Calculated properties

We ran B3LYP on alpha-CaB₄O₇ and found that its unit cell volume (Z = 8) is 984.0 Å³.
When LiCaAlF₆ (P312, trigonal) is calculated with PET-OMAD-S (machine-learned potential), the unit cell volume (9 atoms) is 104.5 Å³.
When TiRh₃ (P6₃/mmc, hexagonal) is calculated with PBE, the volume of the conventional unit cell (8 atoms) is 114.3 Å³ and the volume per atom is 14.29 Å³.
We ran PET-OMat-S+D3(BJ) (machine-learned potential) on CdSbS₂Cl (Pnma, orthorhombic) and found that its conventional cell volume is 460.6 Å³ and its number of formula units Z is 4.
We ran r²SCAN+rVV10 on alpha-ZrNCl and found that its unit cell volume (6 atoms) is 117.9 Å³.
When Zn₄Sn₂Te₃Se₃ (C2/m, monoclinic) is calculated with r2SCAN, the cell volume V (24 atoms) is 645.1 Å³.
We ran AM05 on CoAl₃ (Pm-3m, cubic) and found that its unit-cell volume (4 atoms) is 53.21 Å³.
We ran PBE on HfTiC₂ (P4/mmm, tetragonal) and found that its cell volume is 46.12 Å³ and its number of formula units Z is 1.
When Cd₃HgZn₂S₆ (Cm, monoclinic) is calculated with Stillinger-Weber (force field), the unit-cell volume is 554.3 Å³ and the number of formula units Z is 2.
When Mg₄Pt₂Ag (R-3m, rhombohedral) is calculated with PET-MAD-S 1.6 (machine-learned potential), the volume of the unit cell (hexagonal axes) is 377.9 Å³, the number of atoms in the cell is 21 and the volume per atom is 18.00 Å³.
When Sr₂CoIn₂O₆ (C2/m, monoclinic) is calculated with PET-OMat-S (machine-learned potential), the conventional cell volume (22 atoms) is 349.1 Å³ and the volume per atom is 15.87 Å³.
When YTaO₄ (P2₁, monoclinic) is calculated with PBE, the volume of the conventional unit cell (12 atoms) is 146.0 Å³ and the volume per atom is 12.16 Å³.